{"formula": "interface of In0.0625Al0.75Ga0.1875As0.5625P0.4375 with In0.25Ga0.75P, strained to GaAs (001)", "xc": "HSE06 + spin-orbit coupling", "electron barrier from the first layer into the second [eV]": 0.176, "hole barrier from the first layer into the second [eV]": -0.190, "calculated first layer's gap [eV]": 1.932, "calculated second layer's gap [eV]": 1.919}
{"formula": "Fe2Rh5W", "sg": "I4/mmm", "xc": "DFT-r2SCAN", "bulk modulus [GPa]": 255}
{"formula": "K2MgSTe2Zn", "sg": "Cm", "case": "on the lattice of K2ZnCdSTe2", "xc": "DFT-PBEsol", "lowest optical phonon at the zone centre (negative if imaginary) [cm⁻¹]": 58.84, "mean electronic relative permittivity": 5.158, "long-wavelength refractive index (mean over directions)": 2.271}
{"formula": "FeCu2Ga3", "sg": "P4/mmm", "xc": "DFT-PBEsol", "density of states within about 0.4 eV of the Fermi level [states/eV per atom]": 0.389}
{"formula": "monolayer h-BN on VTe2", "xc": "r2SCAN+rVV10 with HSE06 band edges", "electron barrier [eV]": 3.651, "hole barrier [eV]": 1.969}
{"formula": "Ca6Cu2Mg", "sg": "Immm", "xc": "DFT-r2SCAN", "calculated band gap [eV]": 0.0}
{"formula": "Ga3N7Sc4", "sg": "Immm", "xc": "DFT-r2SCAN", "volume [Å³/atom]": 11}
{"formula": "YZn13", "sg": "Fm-3c", "xc": "DFT-r2SCAN", "bulk modulus [GPa]": 96}
{"formula": "yttrium(0001) on scandium oxide (110)", "xc": "r2SCAN+rVV10 with HSE06 band edges", "electron barrier [eV]": 1.02}
{"formula": "GaSc4Se2Te", "sg": "P2/m", "xc": "DFT-r2SCAN", "electrons per atom (filled shells, Te 5s)": 1.7, "band centre from the Fermi level (filled shells, Te 5s) [eV]": -12.72, "electrons per atom (filled shells, Te 5p)": 4.6, "band centre from the Fermi level (filled shells, Te 5p) [eV]": -4.29, "electrons per atom (filled shells, Se 4p)": 4.8, "band centre from the Fermi level (filled shells, Se 4p) [eV]": -4.76}
{"formula": "CuNi3Pt4", "sg": "P4/mmm", "case": "+1% uniaxial strain along [001]", "xc": "PBEsol+DMFT", "largest lasting moment of a d shell in the paramagnet [μB]": 0.338, "largest instantaneous moment of a d shell [μB]": 1.060, "mass enhancement of the quasiparticles": 1.537}
{"formula": "AsLa4S2Si", "sg": "P2/m", "xc": "r2SCAN+rVV10", "absorption of a small sphere in water (400 to 700 nm) [μm²/μm³]": 13, "absorption of a small sphere in water (700 to 1350 nm) [μm²/μm³]": 8.9}
{"formula": "La2LuNSn", "sg": "P4/mmm", "xc": "DFT-HSE06", "density of states within about 0.2 eV of the Fermi level [states/eV per atom]": 0.687}
{"formula": "C7H7CoNO6", "sg": "C2/c", "xc": "r2SCAN+rVV10", "highest phonon frequency [cm-1]": 3473, "highest longitudinal phonon frequency at gamma [cm-1]": 3473, "mean phonon frequency [cm-1]": 1001, "Debye temperature of the mean phonon frequency [K]": 1921, "widest phonon gap [cm-1]": 1501, "zero point energy [meV/atom]": 186.2}
{"formula": "N4W3Zr3", "sg": "C2", "case": "neutral tungsten-site vacancy (site 1 of 2), 30-atom cell, from the pure elements", "xc": "DFT-PBEsol", "defect formation energy [eV]": 0.9}
{"formula": "CaFeO12P3Ti", "sg": "R3c", "xc": "r2SCAN+U", "elastic constant (C11) [GPa]": 222, "elastic constant (C12) [GPa]": 97.6, "elastic constant (C13) [GPa]": 91.8, "elastic constant (C33) [GPa]": 209, "elastic constant (C44) [GPa]": 57.5, "elastic constant (C14) [GPa]": -3.9}
{"formula": "GeHfSe(001)", "sg": "P4/nmm", "case": "Se-terminated, with Hf beneath", "xc": "DFT-r2SCAN", "work function [eV]": 4.7}
{"formula": "GaLa2Pt3Sn4", "sg": "P-4m2", "xc": "DFT-r2SCAN", "reflectance (450 nm) [%]": 50, "reflectance (550 nm) [%]": 50, "reflectance (633 nm) [%]": 53, "reflectance (650 nm) [%]": 53}
{"formula": "alpha-Ga2O3", "sg": "R-3c", "xc": "DFT-HSE06", "energy of formation [eV/atom]": -1.9, "measured": "Ga2O3 (C2/m): formation enthalpy = -261 kcal/mol (298 K)"}
{"formula": "Cs2S5", "sg": "P212121", "xc": "r2SCAN+rVV10", "remark": "without LO-TO splitting", "top optical phonon [cm-1]": 512}
{"formula": "Ga2Si4O11", "sg": "P-1", "xc": "HSE06+D3(BJ)", "remark": "without LO-TO splitting", "top optical phonon [cm-1]": 1126}
{"formula": "BCrPt", "sg": "Cmcm", "xc": "DFT-r2SCAN", "field gradient Vzz (Cr) [×10²¹ V/m²]": 0.54, "field gradient's asymmetry (Cr)": 0.27, "quadrupole coupling size (Cr) [MHz]": 1.97, "highest NQR line (Cr) [MHz]": 0.999, "field gradient's asymmetry (B)": 0.49}
{"formula": "C2N2Nb3Ti", "sg": "Pmm2", "xc": "DFT-PBEsol", "remark": "without LO-TO splitting", "top optical phonon [cm-1]": 701}
{"formula": "AgIrO6V", "sg": "P-31c", "case": "193Ir Mössbauer parameters", "xc": "DFT-r2SCAN", "isomer shift against Ir metal (Ir) [mm/s]": 0.39}